{"compound": "tetragonal Pb3 Rh1 Sr1", "space_group": "P4/nmm, #129", "method": "PBEsol", "magnetic moment per formula unit [μB]": 0.00}
{"compound": "AcScZn2Al2", "space_group": "P-3m1", "method": "r²SCAN", "magnetic moment per formula unit [μB]": 0.37}
{"compound": "trigonal Al2 C2 La1", "space_group": "P-3m1, #164", "method": "r²SCAN", "magnetic moment per formula unit [μB]": 0.00}
{"compound": "tetragonal Gd2 Ge4 Pd1 Pt3", "space_group": "P-4m2, #115", "method": "r²SCAN", "magnetic moment per formula unit [μB]": 0.00}
{"compound": "La4CO3", "space_group": "Cmmm", "method": "r²SCAN", "magnetic moment per formula unit [μB]": 0.00}
{"compound": "Gd2Ge2O7", "space_group": "P1", "method": "r²SCAN", "remark": "the magnetic order is undecided", "magnetic moment per formula unit [μB]": 0.00}
{"compound": "rhombohedral Co2 La3 Ni7", "space_group": "R-3m, #166", "method": "r²SCAN", "magnetic moment per formula unit [μB]": 0.00}
{"compound": "tetragonal SiTe₂ (silicon ditelluride)", "space_group": "I4₁/acd, #142", "method": "r2SCAN+rVV10", "magnetic moment per formula unit [μB]": 0.00}